Compound	Symmetry	Method	Unit-cell volume [Å³]	Number of formula units Z
SnC	P-3m1	r2SCAN+rVV10	1854	40